Calculated properties

According to r²SCAN+U, FeP3O11 (C2/c) has a magnetic moment of 0.00 μB/formula unit.
At the PBE+U level, Fe4LaBaO7 (P63mc, no. 186) (remark: another spin order may be lower) shows a M_tot of 6.99 μB per formula unit.
At the r2SCAN level, Ir4TiHfSc2 (Immm, no. 71) shows a total spin moment of 0.00 μB per formula unit.
At the LDA level, Cu4PtEr (F-43m, no. 216) (remark: another spin order may be lower) shows a magnetic moment of 2.51 μB/formula unit.
According to r²SCAN+rVV10, NaKSi10O21 (P2/c, no. 13) has a total magnetic moment of 0.00 μB/formula unit.
According to r2SCAN, GdAl2 (Fd-3m) has a total magnetic moment per formula unit of 7.58 μB.
At the LDA level, CoCuCrS4 (P222) (remark: another spin order may be lower) shows a M_tot per f.u. of 1.28 μB.
At the r2SCAN level, Nb6SnSe8 (P-3, no. 147) shows a magnetic moment of 0.00 μB per formula unit.
At the r²SCAN+rVV10 level, AgAlI4 (Pnma) shows a total spin moment per formula unit of 0.00 μB.
At the r²SCAN+rVV10 level, MgLi6Te4 (Fd-3m, no. 227) shows a net moment per formula unit of 0.00 μB.
According to r2SCAN, PtY3 (Cmcm, no. 63) has a net magnetic moment of 1.34 μB/formula unit.
At the PBE level, GeSi3O8 (P-4) shows a total spin moment of 0.00 μB per formula unit.
At the r²SCAN+rVV10 level, NbKOCl4 (C2, no. 5) shows a net magnetic moment of 0.00 μB per formula unit.
At the r2SCAN level, Fe2Ru3Ga (P4/mmm) shows a magnetic moment of 0.00 μB/formula unit.
According to r2SCAN, TiCuNaO3 (C2/m, no. 12) has a total spin moment of 0.00 μB/formula unit.
At the r²SCAN+rVV10 level, BeRaCl4 (I41/a, no. 88) shows a M_tot per f.u. of 0.00 μB.